{"compound": "Al2SeSCl2", "space_group": "Cm", "method": "r2SCAN+rVV10", "electron band mass [m_e]": 0.49}